Computed values

orthorhombic Na2PuCuSb2 (sodium plutonium copper antimonide) (space group Pmc21) by r2SCAN+rVV10 => total magnetic moment 0.00 μB per formula unit
triclinic In2Te5O13 (space group P-1) by r2SCAN+rVV10 => total magnetic moment 0.00 μB per formula unit